DFT results

PBEsol+DMFT run on Sr2CuO3 (Immm) finished: γ = 2.754 mJ/(mol K²)
PBEsol+DMFT run on CuNb₂, (001) film, thickness of about 9 Å, with substitution of the outermost Nb by Zr finished: γ = 7.272 mJ/(mol K²)
DFT (r2SCAN) run on AuPt₂B (R-3m) finished: convex hull distance ΔE_hull = 67 meV atom⁻¹, crystal binding energy relative to isolated atoms = 5.39 eV per atom, total DOS at the Fermi energy = 0.20 per eV per atom, band-structure Sommerfeld coefficient γ_band = 1.88 mJ/(mol K²), volumetric mass density = 17.12 g/cm³, formation energy with SOC = -0.117 eV per atom
DFT (r2SCAN) run on Ga₂Ru₂CaB (P4/mmm) finished: convex hull distance ΔE_hull = 0.0 meV atom⁻¹, crystal binding energy relative to isolated atoms = 4.96 eV per atom, total DOS at the Fermi energy = 0.34 per eV per atom, band-structure Sommerfeld coefficient γ_band = 4.80 mJ/(mol K²), volumetric mass density = 6.84 g/cm³
DFT (r2SCAN) run on Zn₃AgLa₄ (P4/mmm) finished: convex hull distance ΔE_hull = 0.0 meV atom⁻¹, crystal binding energy relative to isolated atoms = 3.19 eV per atom, total DOS at the Fermi energy = 0.91 per eV per atom, band-structure Sommerfeld coefficient γ_band = 17.20 mJ/(mol K²), volumetric mass density = 6.67 g/cm³
r2SCAN, quasi-harmonic to first order, at constant pressure, with the electrons' part, if any run on Ti₄MgN₅ (I4/m) finished: r2SCAN isobaric heat capacity at 300 K = 186 J/(mol K)
r2SCAN+U run on Mn₇SmO₁₂ (Im-3) finished: convex hull distance ΔE_hull = 27 meV atom⁻¹, total DOS at the Fermi energy = 0.15 per eV per atom, band-structure Sommerfeld coefficient γ_band = 7.0 mJ/(mol K²), volumetric mass density = 5.84 g/cm³, net magnetic moment excluding 4f moments = 28.00 μB per formula unit
DFT (r2SCAN) run on Ag3Zn2In (Pmmn) finished: convex hull distance ΔE_hull = 44 meV atom⁻¹, crystal binding energy relative to isolated atoms = 2.34 eV per atom, total DOS at the Fermi energy = 0.23 per eV per atom, band-structure Sommerfeld coefficient γ_band = 3.30 mJ/(mol K²), volumetric mass density = 9.18 g/cm³
DFT (r2SCAN) run on ZnNi₄Si (C2/m) finished: convex hull distance ΔE_hull = 92 meV atom⁻¹, crystal binding energy relative to isolated atoms = 4.41 eV per atom, total DOS at the Fermi energy = 0.53 per eV per atom, band-structure Sommerfeld coefficient γ_band = 7.44 mJ/(mol K²), volumetric mass density = 8.32 g/cm³
DFT (r2SCAN) run on Sn₃La₅ (P6₃/mcm) finished: convex hull distance ΔE_hull = 0.0 meV atom⁻¹, crystal binding energy relative to isolated atoms = 4.51 eV per atom, total DOS at the Fermi energy = 0.57 per eV per atom, band-structure Sommerfeld coefficient γ_band = 10.64 mJ/(mol K²), volumetric mass density = 6.27 g/cm³, formation energy with SOC = -0.835 eV per atom
DFT (r2SCAN) run on Au₃Sr₆P (P2₁/c) finished: convex hull distance ΔE_hull = 76 meV atom⁻¹, crystal binding energy relative to isolated atoms = 3.20 eV per atom, total DOS at the Fermi energy = 0.55 per eV per atom, band-structure Sommerfeld coefficient γ_band = 12.9 mJ/(mol K²), volumetric mass density = 5.38 g/cm³, formation energy with SOC = -0.758 eV per atom
PBEsol+DMFT run on Cr₂Hf₃C₄N (R3m) finished: γ = 55.25 mJ/(mol K²)
DFT (r2SCAN) run on BaZn₃B₂O₆F₂ (P-3) finished: CV at 50 K = 52 J/(mol K), CV at 100 K = 125 J/(mol K), CV at 200 K = 206 J/(mol K), CV at 298 K = 249 J/(mol K), CV at 600 K = 309 J/(mol K), CV at 1000 K = 332 J/(mol K)
DFT (r2SCAN) run on NbTaGe₂As₂ (P4mm) finished: convex hull distance ΔE_hull = 28 meV atom⁻¹, crystal binding energy relative to isolated atoms = 5.10 eV per atom, total DOS at the Fermi energy = 0.29 per eV per atom, band-structure Sommerfeld coefficient γ_band = 4.08 mJ/(mol K²), volumetric mass density = 9.28 g/cm³, formation energy with SOC = -0.447 eV per atom
a learned potential, harmonic, at constant volume, on a structure that the potential relaxed and DFT didn't run on SnMo₃Nb₃Ge (R3) finished: constant-volume heat capacity CV at 298 K (MLIP, harmonic approximation) = 185.6 J/(mol K)
PBEsol+DMFT run on Ir₅CrAs (P4/mmm) finished: γ = 14.686 mJ/(mol K²)
PET-OMat, harmonic, on a structure that the potential relaxed and DFT didn't run on Cu₂PtTi (P2₁/m) finished: upper-to-lower edge frequency ratio of the lowest phonon band gap (machine-learning potential, 1 if no gap) = 1, ZPE (MLIP) = 29.7 meV atom⁻¹, vibrational contribution to the entropy at T = 298 K (ML potential) = 137.2 J/(mol K)
DFT (r2SCAN) run on baddeleyite-type tantalum oxynitride (TaON) finished: S_vib at 50 K = 2.4 J/(mol K), S_vib at 100 K = 10.8 J/(mol K), S_vib at 200 K = 30.9 J/(mol K), S_vib at 298 K = 49.5 J/(mol K), S_vib at 600 K = 92.1 J/(mol K), S_vib at 1000 K = 127.8 J/(mol K)
DFT (r2SCAN) run on SnZnAsP (Cc) finished: CV at 50 K = 28.8 J/(mol K), CV at 100 K = 57.6 J/(mol K), CV at 200 K = 83.6 J/(mol K), CV at 298 K = 92.0 J/(mol K), CV at 600 K = 97.6 J/(mol K), CV at 1000 K = 99.2 J/(mol K)
DFT (r2SCAN) run on ZnPd₃Ti (C2/c) finished: convex hull distance ΔE_hull = 47 meV atom⁻¹, crystal binding energy relative to isolated atoms = 4.28 eV per atom, total DOS at the Fermi energy = 0.45 per eV per atom, band-structure Sommerfeld coefficient γ_band = 5.35 mJ/(mol K²), volumetric mass density = 9.80 g/cm³
DFT (r2SCAN) run on LaVSi (P4/nmm) finished: convex hull distance ΔE_hull = 124 meV atom⁻¹, crystal binding energy relative to isolated atoms = 4.92 eV per atom, total DOS at the Fermi energy = 0.63 per eV per atom, band-structure Sommerfeld coefficient γ_band = 4.47 mJ/(mol K²), volumetric mass density = 5.53 g/cm³
r2SCAN+rVV10 run on amorphous As11Te89 (remark: a learned potential made the glass) finished: S_vib at T = 300 K = 6.16 k_B per atom, vibrational zero-point energy = 16.8 meV atom⁻¹
r2SCAN+rVV10 run on La5Ga4SnSb10 (P1) finished: convex hull distance ΔE_hull = 17 meV atom⁻¹, crystal binding energy relative to isolated atoms = 4.06 eV per atom, total DOS at the Fermi energy = 0.14 per eV per atom, band-structure Sommerfeld coefficient γ_band = 6.6 mJ/(mol K²), volumetric mass density = 6.85 g/cm³, formation energy with SOC = -0.832 eV per atom; vs experiment: LaGa0.80Sn0.20Sb2 (alloy, SmGaSb2 type, C2221): density 6.942 g/cm³ (X-ray density)
DFT (r2SCAN) run on NiAs-type titanium monoantimonide (TiSb) finished: CV at 50 K = 14.4 J/(mol K), CV at 100 K = 31.8 J/(mol K), CV at 200 K = 43.8 J/(mol K), CV at 298 K = 47.0 J/(mol K), CV at 600 K = 49.2 J/(mol K), CV at 1000 K = 49.6 J/(mol K)